Simulation summary

Ca2Pd4GeP3 in P-4m2 was studied in DFT-r2SCAN, where its permittivity at 633 nm (ε1) equals -8.5 and its permittivity at 633 nm (ε2) equals 11.

hexagonal Al1 Mg1 Zn1 in P-62m, no. 189 was studied in DFT-r2SCAN, where its permittivity at 633 nm (ε1) equals -25 and its permittivity at 633 nm (ε2) equals 28.

β-DyAl3 in R-3m was studied in DFT-r2SCAN, where its permittivity at 633 nm (ε1) equals 0.30 and its permittivity at 633 nm (ε2) equals 32.

Within DFT-r2SCAN, tetragonal Mo1 Nb14 Rh1 in P4/mmm, no. 123 is found to have a permittivity at 633 nm (ε1) of -7.9 and a permittivity at 633 nm (ε2) of 28.

monoclinic Ag2 Cu1 Pd6 in C2/m, no. 12 was studied in DFT-r2SCAN, where its permittivity at 633 nm (ε1) equals -10 and its permittivity at 633 nm (ε2) equals 19.

tetragonal In1 Mg2 Rh1 in I-4m2, no. 119 was studied in DFT-r2SCAN, where its permittivity at 633 nm (ε1) equals 8.8 and its permittivity at 633 nm (ε2) equals 23.

monoclinic Ni1 Si1 Zr2 in P21/m, no. 11 was studied in DFT-r2SCAN, where its permittivity at 633 nm (ε1) equals -0.82 and its permittivity at 633 nm (ε2) equals 15.

Hf2BBi in P63/mmc was studied in DFT-r2SCAN, where its permittivity at 633 nm (ε1) equals -4.8 and its permittivity at 633 nm (ε2) equals 24.

orthorhombic Au3 In1 Y1 in Pmmn, no. 59 was studied in DFT-r2SCAN, where its permittivity at 633 nm (ε1) equals -10 and its permittivity at 633 nm (ε2) equals 14.

Within DFT-r2SCAN, Sc2Fe3Co in R-3m is found to have a permittivity at 633 nm (ε1) of -7.2 and a permittivity at 633 nm (ε2) of 23.

Au4In3Ge in Pmm2 was studied in DFT-r2SCAN, where its permittivity at 633 nm (ε1) equals -26 and its permittivity at 633 nm (ε2) equals 24.

Within DFT-r2SCAN, hexagonal As1 Nb1 in P-6m2, no. 187 is found to have a permittivity at 633 nm (ε1) of 8.7 and a permittivity at 633 nm (ε2) of 23.

Within DFT-r2SCAN, tetragonal Cr1 Ru1 Ti2 in P4/mmm, no. 123 is found to have a permittivity at 633 nm (ε1) of 12 and a permittivity at 633 nm (ε2) of 30.

Within DFT-r2SCAN, tetragonal Al1 Au1 In1 in P4/nmm, no. 129 is found to have a permittivity at 633 nm (ε1) of -1.2 and a permittivity at 633 nm (ε2) of 11.

Within DFT-r2SCAN, orthorhombic Ag1 Ba1 Ga2 Sn1 in Imm2, no. 44 is found to have a permittivity at 633 nm (ε1) of -1.8 and a permittivity at 633 nm (ε2) of 16.

cubic Ag1 Ga4 Mg1 in F-43m, no. 216 was studied in DFT-r2SCAN, where its permittivity at 633 nm (ε1) equals -28 and its permittivity at 633 nm (ε2) equals 15.

hexagonal Al3 Hf3 Pd1 Si2 in P-62m, no. 189 was studied in DFT-r2SCAN, where its permittivity at 633 nm (ε1) equals 4.6 and its permittivity at 633 nm (ε2) equals 22.

cubic Hf1 Ni2 Sc1 in Fm-3m, no. 225 was studied in DFT-r2SCAN, where its permittivity at 633 nm (ε1) equals 2.8 and its permittivity at 633 nm (ε2) equals 8.7.

cubic Ru2 Ta1 Zn1 in Fm-3m, no. 225 was studied in DFT-r2SCAN, where its permittivity at 633 nm (ε1) equals 17 and its permittivity at 633 nm (ε2) equals 22.

cubic Ho1 Mn2 in Fd-3m, no. 227 was studied in DFT-r2SCAN, where its permittivity at 633 nm (ε1) equals -2.6 and its permittivity at 633 nm (ε2) equals 16.

Within DFT-r2SCAN, hexagonal K3 Na1 O9 Os2 in P63/mmc, no. 194 is found to have a permittivity at 633 nm (ε1) of 4.7 and a permittivity at 633 nm (ε2) of 0.15.

Within DFT-r2SCAN, MgAgGa in P-62m is found to have a permittivity at 633 nm (ε1) of -7.3 and a permittivity at 633 nm (ε2) of 27.

Within DFT-r2SCAN, LaMnGa3 in I-4m2 is found to have a permittivity at 633 nm (ε1) of 2.8 and a permittivity at 633 nm (ε2) of 24.

Within DFT-r2SCAN, monoclinic Bi2 Ga1 Pd8 in C2/m, no. 12 is found to have a permittivity at 633 nm (ε1) of -7.5 and a permittivity at 633 nm (ε2) of 19.